At the PET-OMat-S (machine-learned potential) level, NbAg₃S₂Se₂ (No. 35) shows a cell volume (16 atoms) of 465.2 Å³ and a volume per atom of 29.08 Å³.
According to r²SCAN, Ga₃AgFr₂F₁₂ (No. 166) has a cell volume (hexagonal axes) of 877.5 Å³ and a number of atoms in the cell of 54.
According to OFR2, VTiB₄ (No. 191) has a cell volume of 48.75 Å³ and a number of formula units Z of 1.
According to r2SCAN+U, SrAg2MnV2O8 (C2/c) has a cell volume of 760.5 Å³ and a number of formula units Z of 4.
At the HSE06 level, VS (Pnma) shows a cell volume of 106.7 Å³ and a number of formula units Z of 4.
According to LDA, CdI2-type SnSe₂ has a cell volume (Z = 1) of 74.06 Å³ and a volume per atom of 24.69 Å³.
At the r2SCAN+rVV10 level, W₄SSe₇ (No. 8) shows a cell volume (24 atoms) of 490.5 Å³.
According to MACE-MPA-0 (machine-learned potential), Al2S3 (R-3c) has a cell volume (hexagonal axes, Z = 6) of 527.1 Å³.